DFT results

compound & space group & functional & free-carrier plasma frequency [eV] & √⟨v_F²⟩ [×10⁵ m/s] & ρλ [×10⁻¹⁶ Ω m²] & ħω_p,min [eV] & largest principal value of ωp [eV] & figure of merit ρλ along the optimal transport axis [×10⁻¹⁶ Ω m²] \\
\hline
Sr5PdPt & P21/m & r2SCAN & 1.94 & 3.30 & 45.5 & 1.44 & 2.30 & 33.2 \\